{"formula": "VMnFeGa", "sg": "P4̄3m, cubic", "xc": "PBEsol+DMFT", "electronic heat capacity coefficient γ [mJ/(mol K²)]": 18.028}
{"formula": "Ni2AuInSb", "sg": "P3m1", "xc": "PBEsol+DMFT", "electronic heat capacity coefficient γ [mJ/(mol K²)]": 5.690}
{"formula": "DyCuCd", "sg": "P6̄2m, hexagonal", "xc": "r2SCAN", "states at Fermi level [per eV per atom]": 0.59, "unenhanced Sommerfeld coefficient [mJ/(mol K²)]": 4.20, "density [g/cm³]": 9.16}
{"formula": "Sc₂ZrNiCu₂Al₃", "sg": "Amm2, orthorhombic", "xc": "r2SCAN", "energy above hull [meV/atom]": 7, "cohesive energy [eV/atom]": 4.66, "states at Fermi level [per eV per atom]": 0.66, "unenhanced Sommerfeld coefficient [mJ/(mol K²)]": 13.95, "density [g/cm³]": 5.07}